DFT results

When sternbergite (AgFe$_{2}$S$_{3}$) in No. 64 (calculated at 300 K) is calculated with r2SCAN meta-GGA, the frequency below which heat is carried in 100 nm grains (50%) is 32 cm-1 and the frequency below which heat is carried in 100 nm grains (90%) is 145 cm-1.
We ran r2SCAN with spin–orbit coupling on electrons in rhombohedral Tm(HCO$_{2}$)$_{3}$ in No. 160 and found that its highest power factor over relaxation time (300 K) is 9.3 ×10¹⁰ W/(m K² s), its highest power factor over relaxation time (600 K) is 25 ×10¹⁰ W/(m K² s) and its highest power factor over relaxation time (900 K) is 42 ×10¹⁰ W/(m K² s).
We ran HSE06 hybrid DFT on a complex of H in an interstitial position and Ge-site Y (H$_{i}$–Y$_{Ge}$) in α-quartz GeO$_{2}$ in No. 152 (remark: Y_Ge can rearrange into a lower defect; the host may rearrange around H_i(-1)) and found that its binding energy (positive if they attract) (Fermi level at the conduction band's bottom) is 0.19 eV.
When tetragonal Ga2 Mg5 Sn1 in No. 140 is calculated with r2SCAN meta-GGA, the nearest neighbours (Ga–Ga) is 2.54 Å, the nearest neighbours (Mg–Ga) is 2.79 Å and the nearest neighbours (Mg–Sn) is 3.03 Å.
We ran r2SCAN meta-GGA on WPt2 in Immm and found that its field gradient Vzz (W) is 6.24 ×10²¹ V/m² and its field gradient's asymmetry (W) is 0.82.
We ran r2SCAN meta-GGA on orthorhombic N2 Te1 Zr2 in No. 71 and found that its hole mass (harmonic mean over directions) is 0.690 m_e and its median energy of the optical transitions is 4.316 eV.
When tetragonal Au1 Ca2 Pd1 in No. 123 is calculated with r2SCAN meta-GGA, the bulk modulus is 58 GPa.
We ran r2SCAN meta-GGA on cubic F3 H1 Na4 in No. 221 and found that its energy above hull is 5 meV/atom, its cohesive energy is 3.44 eV/atom and its density is 2.51 g/cm³.
We ran r2SCAN meta-GGA on Pd3BiAs in Immm and found that its width of hyperbolic range is 0.00 eV and its mean interband ε2 from 800 to 2500 nm is 50.
We ran r2SCAN meta-GGA on Zr2Nb3Ga4 in P21/c and found that its field gradient Vzz (Zr) is -3.11 ×10²¹ V/m², its field gradient's asymmetry (Zr) is 0.78, its quadrupole coupling size (Zr) is 13.2 MHz and its highest NQR line (Zr) is 3.63 MHz.
We ran r2SCAN meta-GGA on Sr2ZnIn in P4/mmm and found that its formation energy is -0.36 eV/atom.
When electrons trapped by the film itself in La$_{20}$Al$_{20}$O$_{60}$ glass (at.%) (site-to-site average) is calculated with HSE06 hybrid DFT (remark: this method failed its lab check; a learned potential made the glass), the effective correlation energy U (charge -1) is 0.28 eV.
When Zr interstitial migration in cubic ordered Si$_{0.5}$Ge$_{0.5}$ in No. 216 (ordered zinc-blende, q = +1, unpaired electrons: 3) is calculated with r2SCAN meta-GGA (remark: If the spin changes on the way, to 1 unpaired electrons, the barrier in r2SCAN could be as low as 1.99 eV; If the spin changes on the way, to 1 unpaired electrons, the barrier in HSE06 could be as low as 2.05 eV), the migration barrier (in all three dimensions) is 2.36 eV.
We ran r2SCAN meta-GGA on YPd3Ag2 in Cmmm and found that its colour CIELAB (L*) is 74, its colour CIELAB (a*) is 2, its colour CIELAB (b*) is 0.00 and its colour CIELAB (C*) is 2.
Experimentally, MnO (rock-salt, Fm-3m) at ambient pressure has an ordered moment of 4.7 μB (for Mn). We ran DFT (PBEsol) on MnO in Cm (at 8 GPa) (remark: doubtful: it relaxed to a cell whose proportions differ from the given one's by over 8%) and found that its largest spin moment on one atom is 3.866 μB.
When monoclinic Ba2 O8 Si3 in No. 4 (biaxially strained by +1.5% in the (001) plane) is calculated with r2SCAN meta-GGA (remark: doubtful), the hole mass (harmonic mean over directions) is 5.208 m_e.
We ran r2SCAN meta-GGA on orthorhombic Cd3 O4 Tl1 in No. 31 and found that its plasma frequency is 2.45 eV, its rms Fermi velocity is 4.10 ×10⁵ m/s, its resistivity times mean free path is 35.1 ×10⁻¹⁶ Ω m², its lowest plasma frequency is 2.13 eV, its highest plasma frequency is 2.77 eV and its resistivity times mean free path along best axis is 30.6 ×10⁻¹⁶ Ω m².
We ran r2SCAN meta-GGA on tetragonal Ca2 Ni4 Sb3 Zn1 in No. 115 and found that its states at the Fermi level per eV per atom of its element (Ca 3d) is 0.38, its states at the Fermi level per eV per atom of its element (Ni 3d) is 0.57, its states at the Fermi level per eV per atom of its element (Zn 3d) is 0.007, its states at the Fermi level per eV per atom of its element (Sb 5s) is 0.025 and its states at the Fermi level per eV per atom of its element (Sb 5p) is 0.37.
We ran r2SCAN shifted to the HSE06 gap on rhombohedral Li7 Pa1 Se6 in No. 146 and found that its refractive index at long wavelengths is 2.24, its electronic permittivity is 5.01, its refractive index at 589 nm is 2.39, its birefringence at long wavelengths is 0.049, its birefringence at 589 nm is 0.064 and its Abbe number is 9.4.
When tetragonal Cu2 Ga1 Ge1 Li4 in No. 115 is calculated with r2SCAN meta-GGA, the permittivity at 633 nm (ε1) is -12 and the permittivity at 633 nm (ε2) is 2.6.
When rhombohedral As2 S2 Se1 in No. 166 is calculated with SOGGA, the electron effective mass is 0.17 m_e.
We ran HSE06 hybrid DFT on tetragonal Ge2 O8 Pa1 Sm1 in No. 119 (remark: 4f levels left out) and found that its computed band gap is 4.87 eV.
When CuNiHfO4 in P2/c is calculated with r2SCAN+U, the magnetic moment is 0.00 μB/atom.
When monoclinic Co3 Ir2 Pt2 in No. 12 is calculated with r2SCAN meta-GGA, the log moment slope with log volume is 0.65 and the hydrostatic bulk modulus is 248 GPa.
When NaMoSi2O6 in C2/c is calculated with r2SCAN+U, the volume is 11.1 Å³/atom.
We ran r2SCAN with HSE06 band edges on N-site C (C$_{N}$) in orthorhombic Li1 N3 Si2 in No. 36 (Wyckoff site 8b, x = 0.2, y = 0.36, z = 0.13) and found that its zero phonon line (electron capture at charge 0) is 4.40 eV, its relaxation energy (electron capture at charge 0) is 0.81 eV, its mean phonon energy (electron capture at charge 0) is 90 meV, its lower bound on the Huang Rhys factor (electron capture at charge 0) is 9.0, its classical barrier to nonradiative capture (electron capture at charge 0) is 4.01 eV and its emission peak if radiative (electron capture at charge 0) is 3.60 eV.
We ran r2SCAN meta-GGA on orthorhombic N1 Ru1 Ta3 in No. 63 and found that its field gradient Vzz (Ru) is -9.20 ×10²¹ V/m², its field gradient's asymmetry (Ru) is 0.81, its quadrupole coupling size (Ru) is 102 MHz, its highest NQR line (Ru) is 27.9 MHz, its field gradient Vzz (N) is -0.62 ×10²¹ V/m² and its field gradient's asymmetry (N) is 0.69.
When orthorhombic Ag1 Cu1 Pd1 Sn1 in No. 47 is calculated with DFT (PBEsol), the volume is 15.9 Å³/atom.
When CaHf2Ir2 in I4/mmm is calculated with r2SCAN+SOC, the formation energy is -0.83 eV/atom.
We ran r2SCAN meta-GGA on orthorhombic Hf2 Sc4 Zr1 in No. 71 and found that its magnetic moment is 0.15 μB/atom.
When VO in Pmmn is calculated with HSE06 hybrid DFT (remark: without scattering by spins), the lattice thermal conductivity along a at 300 K by the Boltzmann equation in HSE06 is 67.70 W/(m K), the lattice thermal conductivity along b at 300 K by the Boltzmann equation in HSE06 is 57.92 W/(m K), the lattice thermal conductivity along c at 300 K by the Boltzmann equation in HSE06 is 49.38 W/(m K), the mean lattice thermal conductivity with one isotope of each element at 300 K by the Boltzmann equation in HSE06 is 58.37 W/(m K) and the lattice thermal conductivity in its best direction at 300 K by the Boltzmann equation in HSE06 is 67.70 W/(m K).
We ran r2SCAN meta-GGA on rhombohedral PrAlO$_{3}$ and found that its formation energy is -3.56 eV/atom.